DFT results

1. Zn2RhO4 [P4122]: r²SCAN 3d orbital population per Zn atom (occupied states) 9.9, DOS-weighted average of E − E_F over occupied Zn 3d states -5.09 eV, 4d orbital population per Rh atom (occupied states) 7.0, DOS-weighted average of E − E_F over occupied Rh 4d states -3.11 eV, 2p orbital population per O atom (occupied states) 5.1, DOS-weighted average of E − E_F over occupied O 2p states -3.83 eV
2. Na3PaSn2Se6 [C2/m]: r²SCAN+rVV10 shortest Pa–Se distance 2.78 Å, shortest Sn–Se distance 2.96 Å, shortest Na–Se distance 2.97 Å
3. delafossite CuRhO2, n-type carriers: HSE06 + spin-orbit coupling highest power factor normalised by the relaxation time at room temperature 21 ×10¹⁰ W/(m K² s), highest power factor normalised by the relaxation time at 600 K 57 ×10¹⁰ W/(m K² s), highest power factor normalised by the relaxation time at 900 K 99 ×10¹⁰ W/(m K² s)
4. TaO2F [Imma], Hf-for-Ta substitution (Hf_Ta), 1 in 8: HSE theoretical largest gap near E_F 3.617 eV, theoretical energy of the lowest unoccupied state relative to the highest occupied state 0.000 eV, maximum local spin moment 0.190 μ_B; vs experiment: undoped TaO2F (Pm-3m): optical gap 4.1 eV (powder, diffuse reflectance)
5. Fe2NiInN [P4/mmm]: r²SCAN shortest Fe–N distance 1.94 Å, shortest Ni–N distance 1.95 Å, shortest Ni–In distance 2.75 Å
6. La2YSc [R3m], (11-20) surface, 5.3 Å film: BEEF-vdW vacuum work function 3.02 eV
7. nickel tin fluoride NiSn2F6 [C2/c]: r²SCAN+U Néel temperature 1.9 K, magnetic ordering temperature in the mean-field approximation 3.1 K, Weiss temperature -2.8 K, magnon bandwidth W 0.89 meV, maximum spin-wave velocity 0.38 km s⁻¹, magnon velocity (minimum) 0.17 km s⁻¹
8. InCrF6 [R-3]: r²SCAN+U effective hole mass parallel to the ab plane 11 m_e, hole effective mass along c 7.3 m_e
9. CaTa2O6 [P-31m]: r²SCANh electronic contribution to the dielectric constant 3.80, wavenumber of the lowest optical phonon at the Γ point -27 cm-1, highest phonon frequency at Γ with the non-analytical term correction 774 cm-1
10. sodium barium oxide NaBa3O2 [P2_1/m], (1 0 0) facet: r²SCAN E_surf 0.17 J/m^2
11. Sc-Mg-Pd-Zn compound ScMg2Pd2Zn2 [C2/m]: r²SCAN ε_2 at 3 eV excluding the intraband (Drude) term 11, ε_2 at 5 eV excluding the intraband (Drude) term 7.4
12. Ba-Pd-Pt-Au compound Ba8PdPt2Au [P2/m]: r²SCAN elastic tensor component C46 1.3 GPa
13. calcium niobium vanadium oxide CaNbVO6 [P-31c]: r²SCAN average partial charge on calcium by Bader partitioning 1.68 e, average partial charge on niobium by Bader partitioning 2.86 e, average partial charge on vanadium by Bader partitioning 2.38 e, average partial charge on oxygen by Bader partitioning -1.15 e
14. Ca3TaNb3N8 [R-3m]: r²SCAN reflectance at 450 nm 34 %, reflectance at 550 nm 29 %, reflectance at 633 nm 24 %, reflectance at 650 nm 22 %
15. Zr-Zn-Al compound ZrZnAl4 [Cmmm]: r²SCAN V_zz at the Zr nucleus 0.44 ×10²¹ V/m², Zr quadrupolar asymmetry parameter η_Q 0.97, absolute value of eQV_zz/h at the zirconium nucleus 1.87 MHz, highest-frequency Zr NQR line 0.498 MHz, V_zz at the Zn nucleus 5.58 ×10²¹ V/m², Zn quadrupolar asymmetry parameter η_Q 0.05
16. Zr3Ni4As4 [Pm]: Meep, on r²SCAN extinction ratio of the wire-grid polariser at a wavelength of 248 nm 33.5 dB, wire-grid polarizer transmittance at 248 nm 44 %